First-principles data

formula	symmetry	case	functional	remark	E_form (EF at midgap) [eV]
monoclinic As2Se3	P2_1/c, no. 14	interstitial H, growth conditions most conducive to defect formation	r²SCAN+rVV10 with HSE06 band edges	-	1.48
Na3OCl	Pm-3m, no. 221	Se atom occupying a Cl lattice site, growth conditions most conducive to defect formation	r²SCAN with HSE06 band edges	further charges may be stable	0.14
Sr3AlSb3	Cmce	interstitial Al, in the growth that favours it most	r²SCAN+rVV10 with HSE06 band edges	-	1.72
Bi2In4S9	P-3c1, no. 165	antisite Bi on the In sublattice, Wyckoff position 4d (1/3, 2/3, 0.32), most favorable growth conditions for the defect	r²SCAN with HSE06 band edges	further charges may be stable	0.09
MgSiAsP	Cc	Fe on Mg's site, in the growth that favours it most	r²SCAN with HSE06 band edges	-	1.12
GaAlP2	R3m, no. 160	Mg atom occupying an Al lattice site, growth conditions most conducive to defect formation	r²SCAN with HSE06 band edges	-	0.63
Sr2V2O7	C2/m	V vacancy, in the growth that favours it most	r²SCAN with HSE06 band edges	-	5.51
AgBiP2S6	P-1, no. 2	O atom occupying a S lattice site, Wyckoff 2i, x = 0.18, y = 0.82, z = 0.08, growth conditions giving the defect its lowest formation energy	r²SCAN+rVV10 with HSE06 band edges	further charges may be stable	0.51
MgZn2N2	P-3m1	Al on Mg's site, in equilibrium with the phases into which the crystal would decompose	r²SCAN with HSE06 band edges	-	1.65
Cd2ZnSe2S	Cmc2_1, no. 36	vacant S site, growth conditions most conducive to defect formation	r²SCAN+rVV10 with HSE06 band edges	further charges may be stable	1.28
InP	-	Er atom occupying an In lattice site, growth conditions most conducive to defect formation	r²SCAN+rVV10 with HSE06 band edges	-	1.65
PdGeS3	C2/m, no. 12	vacant S site, Wyckoff 4i, x = 0.42, y = 0, z = 0.71, growth conditions giving the defect its lowest formation energy	r²SCAN+rVV10 with HSE06 band edges	-	1.47
BaAuSF	Cmme	Sr on Au's site, in the growth that favours it most	r²SCAN with HSE06 band edges	further charges may be stable	2.45
2H-GaSb	-	vacant Sb site, growth conditions most conducive to defect formation	r²SCAN+rVV10 with HSE06 band edges	-	1.81
HfNb3O6	R-3, no. 148	vacant Nb site, growth conditions most conducive to defect formation	r²SCAN with HSE06 band edges	further charges may be stable	3.35
CaTa2O(P4O13)(P2O7)	C2/m, no. 12	antisite Ca on the Ta sublattice, 4g site at (0, 0.24, 0), under growth conditions most favorable to the defect	r²SCAN with HSE06 band edges	further charges may be stable	4.70
Ag2SnTe2S	Cmc2_1, no. 36	vacant S site, growth conditions most conducive to defect formation	r²SCAN+rVV10 with HSE06 band edges	further charges may be stable	1.09
half-Heusler ScPtSb	-	O atom occupying a Sb lattice site, growth conditions most conducive to defect formation	r²SCAN with HSE06 band edges	-	4.55
orthorhombic CaH2	-	H self-interstitial, growth conditions most conducive to defect formation	r²SCAN with HSE06 band edges	-	1.62
spinel ZnIn2O4	Fd-3m, no. 227	Al atom occupying a Zn lattice site, growth conditions most conducive to defect formation	r²SCAN with HSE06 band edges	further charges may be stable	-0.89
Ag2MgSiTe4	I-42m, no. 121	Al atom occupying a Si lattice site, growth conditions most conducive to defect formation	r²SCAN+rVV10 with HSE06 band edges	-	0.01
BaAgScS3	Pnma	Eu on Ag's site, in the growth that favours it most	r²SCAN with HSE06 band edges	further charges may be stable	2.96
AlICl6	P2_1, no. 4	Ti atom occupying an Al lattice site, chemical potentials set by the host's decomposition products	r²SCAN+rVV10 with HSE06 band edges	-	1.40
Cu2CdGeTe2Se2	Fmm2	Ge vacancy, in the growth that favours it most	r²SCAN+rVV10 with HSE06 band edges	-	2.66